According to HSE06, the calcium aluminum arsenide Ca₃AlAs₃ [#62] has a cell volume of 691.0 Å³ and a number of formula units Z of 4.
At the CHGNet 0.3.0 (machine-learned potential) level, L12 AuCu₃ [#221] shows a cell volume of 53.69 Å³, a number of formula units Z of 1 and a volume per atom of 13.42 Å³.